Calculated properties

| Compound | Symmetry | Functional | CIE L* | a* coordinate in CIELAB color space | CIELAB b* | C* (CIELAB color) |
|---|---|---|---|---|---|---|
| orthorhombic Pd₅Pt₆Sb | Immm | r2SCAN meta-GGA | 86 | 1 | 5 | 5 |
| orthorhombic LaYPdAg | Amm2 | r2SCAN meta-GGA | 75 | 0.00 | 5 | 5 |
| hexagonal CaAlGe | P6̄m2 | r2SCAN meta-GGA | 74 | 0.00 | 2 | 2 |
| tetragonal SrRh₂Zn₉ | I4₁/amd | r2SCAN meta-GGA | 82 | 0.00 | 1 | 1 |
| hexagonal Ti₂Fe₃Zn | P6₃/mmc | r2SCAN meta-GGA | 81 | -1 | 1 | 2 |
| orthorhombic Hf₃PdPt₂ZnIn₂ | Amm2 | r2SCAN meta-GGA | 78 | 1 | 1 | 2 |
| tetragonal Fe₆GaSi | P4/mmm | r2SCAN meta-GGA | 77 | 1 | 0.00 | 1 |
| Ce3Sn | Pm-3m | r2SCAN meta-GGA | 80 | -2 | 2 | 2 |
| rhombohedral BaCa₂Au₉ | R3̄m | r2SCAN meta-GGA | 81 | 8 | 10 | 13 |
| tetragonal MgMnGa₂ | P4/mmm | r2SCAN meta-GGA | 83 | 1 | 2 | 2 |
| Y2MgZn2 | P4/mbm | r2SCAN meta-GGA | 79 | 2 | -6 | 6 |
| hexagonal La₂Mg₆Ga₃ | P6̄2m | r2SCAN meta-GGA | 81 | 0.00 | 3 | 3 |
| orthorhombic LiPrSn₂ | Cmcm | r2SCAN meta-GGA | 77 | 2 | 2 | 3 |
| monoclinic Ca₂Al₅ | C2/m | r2SCAN meta-GGA | 84 | 0.00 | -1 | 1 |
| tetragonal CaAu₄Al₂ | I4/mmm | r2SCAN meta-GGA | 85 | 0.00 | 6 | 6 |
| monoclinic La₂Ni₆GaSi | C2/m | r2SCAN meta-GGA | 81 | 0.00 | 8 | 8 |
| orthorhombic Sc₃Zn₃Ga₂ | Cmcm | r2SCAN meta-GGA | 76 | 3 | 7 | 7 |
| tetragonal Ca₅Pd₂Ag | I4/mcm | r2SCAN meta-GGA | 83 | 1 | 11 | 11 |
| rhombohedral Au₃Sb₂ | R3̄m | r2SCAN meta-GGA | 93 | -1 | 1 | 2 |
| cubic Nb₆IrAu | Pm3̄ | r2SCAN meta-GGA | 85 | 1 | -1 | 1 |
| monoclinic La₄CTe₂S | P2/m | r²SCAN+rVV10 | 53 | -1 | -7 | 7 |
| NbAu4Zn | P4/mmm | r2SCAN meta-GGA | 79 | 2 | 2 | 3 |
| ScTiAl6 | P-6m2 | r2SCAN meta-GGA | 80 | 0.00 | 0.00 | 1 |
| monoclinic Ni₂PtSe₆ | C2/m | r²SCAN+rVV10 | 80 | -2 | 2 | 2 |